Calculated properties

With HSE06, we obtain for V3Si2O8 in #14 a theoretical band gap of 0.70 eV.
With HSE06 + spin-orbit coupling, we obtain for the junction between In0.3125Ga0.6875As0.8125P0.1875 and InP, pseudomorphic on InP(001) an electron barrier from the first layer into the second of 0.188 eV, a hole barrier from the first layer into the second of 0.480 eV, a theoretical first layer's gap of 0.717 eV and a theoretical second layer's gap of 1.384 eV.
Calculations on Zn2PdTa in #123 with r2SCAN yield an absorption of a small sphere in water (400 to 700 nm) of 19 μm²/μm³ and an absorption of a small sphere in water (700 to 1350 nm) of 4.4 μm²/μm³.
With MACE-MPA-0 (machine-learned potential), we obtain for NiY5Se4 in #87 (biaxially strained by +0.8% in the (001) plane) a volume of 24.5 Å³/atom.
Calculations on PtRhMn6 in #123 with r2SCAN yield a plasma frequency of 3.65 eV, a rms Fermi velocity of 4.33 ×10⁵ m/s, a resistivity times mean free path of 17.4 ×10⁻¹⁶ Ω m², a lowest plasma frequency of 2.92 eV, a highest plasma frequency of 3.96 eV and a resistivity times mean free path along best axis of 15.2 ×10⁻¹⁶ Ω m².
With r2SCAN, we obtain for CeCoSi2 in Cmcm a formation energy of -0.73 eV/atom.
With r2SCAN+rVV10, we obtain for the P6_3/mmc AuSn(0001)/I4/mmm Hf3Te2(001) interface a shortest distance across of 2.80 Å.
Calculations on V11CrB8 in P2/m with r2SCAN yield a field gradient Vzz (Cr) of 1.50 ×10²¹ V/m², a field gradient's asymmetry (Cr) of 0.43, a quadrupole coupling size (Cr) of 5.46 MHz and a highest NQR line (Cr) of 2.81 MHz.
Calculations on the Fd-3m Si(110)/I-42d CuGaS2(110) interface with r2SCAN+rVV10 yield a work of separation of 2.19 J/m², a shortest distance across of 2.22 Å and an interface dipole of 0.30 eV.
Calculations on the point defect S_F in WBa2O3F4 in #9 (4a site at (0.46, 0.17, 0.19)) with r2SCAN with HSE06 band edges (remark: further charges may be stable) yield a transition level above valence band (+3/+1) of 2.36 eV and a transition level below conduction band (+3/+1) of 2.93 eV.
Calculations on Hf3C2N in #71 with phonons alone in r2SCAN, at 300 K yield a mean free path of electrons at 300 K in r2SCAN of 12.8 nm.
With PBEsol, we obtain for SrO2 in Cmcm (+1% biaxial strain in the (001) plane) a static dielectric constant of 7.1.
Calculations on AgCrTiS4 in P2 with r2SCAN yield an elastic constant (C46) of 3.0 GPa.
Calculations on TaH2 (tantalum dihydride) in #225 with r2SCAN yield a shear modulus of 77.2 GPa, a Young's modulus of 206 GPa, a Poisson ratio of 0.34, a density of 13.2 g/cm³, a hydrostatic bulk modulus of 209 GPa and a universal anisotropy index of 0.09.
With HSE06 + spin-orbit coupling, we obtain for electrons in ZnSnP2 (zinc tin diphosphide) in #115 a highest power factor over relaxation time (300 K) of 5.2 ×10¹⁰ W/(m K² s), a highest power factor over relaxation time (600 K) of 21 ×10¹⁰ W/(m K² s) and a highest power factor over relaxation time (900 K) of 50 ×10¹⁰ W/(m K² s).
Calculations on Sc6SbS5 in #12 with r2SCAN yield a mean Bader charge (Sc) of 1.62 e, a mean Bader charge (Sb) of -1.60 e and a mean Bader charge (S) of -1.62 e.